We ran r2SCAN meta-GGA on TiMo3 (P4/mmm) and found that its entropy (298.15 K) is 114.36 J/(mol K).